Computed values

[first-order quasi-harmonic phonons in HSE06 (with r²SCAN's k-mesh correction)] Zn3BeSi2O8 [R3, no. 146]: KR (300 K, HSE06) = 140.0 GPa, linear expansion coefficient α averaged over 300–1000 K with the HSE06 hybrid functional = 4.0 ppm/K, HSE06 direction-averaged linear CTE at room temperature = 2.3 ppm/K, HSE06-calculated mean Grüneisen constant at room temperature = 0.39, Cp(300 K) from HSE06 = 234 J/(mol K), (∂P/∂T)_V at room temperature (HSE06) = 0.95 MPa/K
[first-order quasi-harmonic phonons in HSE06 (with r²SCAN's k-mesh correction)] Y2AlTe [Cmcm]: KR (300 K, HSE06) = 62.5 GPa, linear expansion coefficient α averaged over 300–1000 K with the HSE06 hybrid functional = 11.4 ppm/K, HSE06 direction-averaged linear CTE at room temperature = 10.9 ppm/K, HSE06-calculated mean Grüneisen constant at room temperature = 1.43, Cp(300 K) from HSE06 = 97.6 J/(mol K), (∂P/∂T)_V at room temperature (HSE06) = 2.10 MPa/K
[first-order quasi-harmonic phonons in HSE06 (with r²SCAN's k-mesh correction)] ordered Ga0.5Al0.5Sb [R3m, no. 160]: KR (300 K, HSE06) = 53.6 GPa, HSE06 direction-averaged linear CTE at room temperature = 5.5 ppm/K, HSE06-calculated mean Grüneisen constant at room temperature = 0.68, Cp(300 K) from HSE06 = 46.6 J/(mol K), (∂P/∂T)_V at room temperature (HSE06) = 0.89 MPa/K, HSE06 volume at room temperature including vibrational effects = 29.32 Å3/atom
[first-order quasi-harmonic phonons in HSE06 (with r²SCAN's k-mesh correction)] chalcopyrite AgAlTe2: KR (300 K, HSE06) = 43.7 GPa, linear expansion coefficient α averaged over 300–1000 K with the HSE06 hybrid functional = 9.2 ppm/K, HSE06 direction-averaged linear CTE at room temperature = 8.7 ppm/K, HSE06-calculated mean Grüneisen constant at room temperature = 0.92, Cp(300 K) from HSE06 = 95.2 J/(mol K), (∂P/∂T)_V at room temperature (HSE06) = 1.16 MPa/K